We ran DFT (PBEsol) on BiIrTi<sub>6</sub> (Pm-3) (+1.5% biaxial strain in the (001) plane) and found that its volume is 16.7 Å³ per atom. We ran r2SCAN+rVV10 on Sc<sub>2</sub>OI<sub>3</sub> (C2/m) and found that its volume is 28.9 Å³ per atom.